Mg2NiRh5B2 (space group P4/mbm) by r²SCAN → energy above the convex hull 0.0 meV atom⁻¹, E_coh 5.26 eV per atom, density of states at the Fermi energy 0.37 per eV per atom, unrenormalised electronic heat capacity coefficient 8.8 mJ/(mol K²), calculated density 8.58 g/cc
SrSc2Pt9 (space group R-3m, rhombohedral) by r²SCAN → energy above the convex hull 183 meV atom⁻¹, E_coh 5.90 eV per atom, density of states at the Fermi energy 0.80 per eV per atom, unrenormalised electronic heat capacity coefficient 22.6 mJ/(mol K²), calculated density 14.89 g/cc, spin-orbit-corrected formation energy per atom -0.805 eV per atom
Pd2Pt (space group I4/mmm, tetragonal) by r²SCAN → energy above the convex hull 12 meV atom⁻¹, E_coh 4.65 eV per atom, density of states at the Fermi energy 1.36 per eV per atom, unrenormalised electronic heat capacity coefficient 9.60 mJ/(mol K²), calculated density 14.99 g/cc, spin-orbit-corrected formation energy per atom -0.024 eV per atom
TaNb6Pd (space group I4/mmm) by r²SCAN → energy above the convex hull 50 meV atom⁻¹, E_coh 6.39 eV per atom, density of states at the Fermi energy 0.75 per eV per atom, unrenormalised electronic heat capacity coefficient 14.08 mJ/(mol K²), calculated density 9.96 g/cc, spin-orbit-corrected formation energy per atom -0.061 eV per atom
ThMn12 (space group I-4m2, tetragonal) by r²SCAN → energy above the convex hull 19 meV atom⁻¹, E_coh 3.43 eV per atom, density of states at the Fermi energy 0.68 per eV per atom, unrenormalised electronic heat capacity coefficient 20.9 mJ/(mol K²), calculated density 7.00 g/cc, spin-orbit-corrected formation energy per atom 0.002 eV per atom
Ag2PbInBr8 (space group P2/m) by r²SCAN+rVV10 → energy above the convex hull 54 meV atom⁻¹, E_coh 2.69 eV per atom, density of states at the Fermi energy 0.44 per eV per atom, unrenormalised electronic heat capacity coefficient 12.4 mJ/(mol K²), calculated density 5.39 g/cc, spin-orbit-corrected formation energy per atom -0.675 eV per atom
Sc2SeS (space group P63/mmc) by r²SCAN → energy above the convex hull 0.0 meV atom⁻¹, E_coh 5.40 eV per atom, density of states at the Fermi energy 0.35 per eV per atom, unrenormalised electronic heat capacity coefficient 3.32 mJ/(mol K²), calculated density 4.41 g/cc
Y2Pd3Au3 (space group R32, rhombohedral) by r²SCAN → energy above the convex hull 89 meV atom⁻¹, E_coh 4.61 eV per atom, density of states at the Fermi energy 0.50 per eV per atom, unrenormalised electronic heat capacity coefficient 9.36 mJ/(mol K²), calculated density 11.85 g/cc, spin-orbit-corrected formation energy per atom -0.760 eV per atom
Sr8In2Sn (space group Immm, orthorhombic) by r²SCAN → energy above the convex hull 98 meV atom⁻¹, E_coh 2.40 eV per atom, density of states at the Fermi energy 0.36 per eV per atom, unrenormalised electronic heat capacity coefficient 9.2 mJ/(mol K²), calculated density 4.02 g/cc, spin-orbit-corrected formation energy per atom -0.359 eV per atom
ordered Zr0.5Ti1.5Ge (space group I4mm, tetragonal) by r²SCAN → energy above the convex hull 34 meV atom⁻¹, E_coh 5.30 eV per atom, density of states at the Fermi energy 0.55 per eV per atom, unrenormalised electronic heat capacity coefficient 3.90 mJ/(mol K²), calculated density 6.06 g/cc
Fe2RuIr6 (space group P-1, triclinic) by r²SCAN → energy above the convex hull 74 meV atom⁻¹, E_coh 6.52 eV per atom, density of states at the Fermi energy 0.96 per eV per atom, unrenormalised electronic heat capacity coefficient 20.34 mJ/(mol K²), calculated density 18.36 g/cc, spin-orbit-corrected formation energy per atom -0.045 eV per atom
Sc4CBi2N (space group P-3m1, trigonal) by r²SCAN → energy above the convex hull 117 meV atom⁻¹, E_coh 5.16 eV per atom, density of states at the Fermi energy 0.46 per eV per atom, unrenormalised electronic heat capacity coefficient 8.72 mJ/(mol K²), calculated density 7.09 g/cc, spin-orbit-corrected formation energy per atom -1.015 eV per atom
Cs2YHg3F12 (space group R-3m, rhombohedral) by r²SCAN → energy above the convex hull 70 meV atom⁻¹, E_coh 3.42 eV per atom, density of states at the Fermi energy 0.19 per eV per atom, unrenormalised electronic heat capacity coefficient 7.9 mJ/(mol K²), calculated density 4.97 g/cc, spin-orbit-corrected formation energy per atom -2.451 eV per atom
In9SnTe6 (space group I4/m, tetragonal) by r²SCAN+rVV10 → energy above the convex hull 91 meV atom⁻¹, E_coh 2.88 eV per atom, density of states at the Fermi energy 0.28 per eV per atom, unrenormalised electronic heat capacity coefficient 10.6 mJ/(mol K²), calculated density 6.64 g/cc, spin-orbit-corrected formation energy per atom -0.232 eV per atom
AcAuGe (space group P63/mmc, hexagonal) by r²SCAN → energy above the convex hull 0.0 meV atom⁻¹, E_coh 4.56 eV per atom, density of states at the Fermi energy 0.19 per eV per atom, unrenormalised electronic heat capacity coefficient 1.32 mJ/(mol K²), calculated density 10.6 g/cc, spin-orbit-corrected formation energy per atom -0.967 eV per atom
WNi5Cu2 (space group I4/mmm, tetragonal) by r²SCAN → energy above the convex hull 29 meV atom⁻¹, E_coh 4.89 eV per atom, density of states at the Fermi energy 0.84 per eV per atom, unrenormalised electronic heat capacity coefficient 15.76 mJ/(mol K²), calculated density 11.12 g/cc, spin-orbit-corrected formation energy per atom -0.008 eV per atom
Hf2FeB2 (space group Cmmm, orthorhombic) by r²SCAN → energy above the convex hull 76 meV atom⁻¹, E_coh 6.60 eV per atom, density of states at the Fermi energy 0.42 per eV per atom, unrenormalised electronic heat capacity coefficient 4.95 mJ/(mol K²), calculated density 11.69 g/cc, spin-orbit-corrected formation energy per atom -0.647 eV per atom
ZrVZn4 (space group F-43m) by r²SCAN → energy above the convex hull 0.0 meV atom⁻¹, E_coh 2.97 eV per atom, density of states at the Fermi energy 0.36 per eV per atom, unrenormalised electronic heat capacity coefficient 5.04 mJ/(mol K²), calculated density 7.30 g/cc
Pd5Bi3 (space group Cmcm) by r²SCAN → energy above the convex hull 57 meV atom⁻¹, E_coh 3.64 eV per atom, density of states at the Fermi energy 0.52 per eV per atom, unrenormalised electronic heat capacity coefficient 9.84 mJ/(mol K²), calculated density 12.45 g/cc, spin-orbit-corrected formation energy per atom -0.149 eV per atom
La2AgIn2 (space group C2/m, monoclinic) by r²SCAN → energy above the convex hull 35 meV atom⁻¹, E_coh 3.66 eV per atom, density of states at the Fermi energy 0.76 per eV per atom, unrenormalised electronic heat capacity coefficient 8.90 mJ/(mol K²), calculated density 7.02 g/cc
RhPdZnGa (space group F-43m, cubic) by r²SCAN → energy above the convex hull 43 meV atom⁻¹, E_coh 4.09 eV per atom, density of states at the Fermi energy 0.46 per eV per atom, unrenormalised electronic heat capacity coefficient 4.32 mJ/(mol K²), calculated density 10.43 g/cc
La3Cu2Au4 (space group C2/m, monoclinic) by r²SCAN → energy above the convex hull 0.0 meV atom⁻¹, E_coh 4.40 eV per atom, density of states at the Fermi energy 0.66 per eV per atom, unrenormalised electronic heat capacity coefficient 13.95 mJ/(mol K²), calculated density 10.59 g/cc, spin-orbit-corrected formation energy per atom -0.726 eV per atom
La3Y4In4 (space group Immm, orthorhombic) by r²SCAN → energy above the convex hull 90 meV atom⁻¹, E_coh 3.89 eV per atom, density of states at the Fermi energy 0.65 per eV per atom, unrenormalised electronic heat capacity coefficient 16.8 mJ/(mol K²), calculated density 5.76 g/cc
Mg5Pd4In (space group P4/mmm, tetragonal) by r²SCAN → energy above the convex hull 0.0 meV atom⁻¹, E_coh 3.35 eV per atom, density of states at the Fermi energy 0.36 per eV per atom, unrenormalised electronic heat capacity coefficient 8.4 mJ/(mol K²), calculated density 6.45 g/cc